First-principles data

r²SCAN+rVV10 predicts that Ag₂Ga₂Te₃Se (C2) has a ΔHf of -0.3 eV per atom.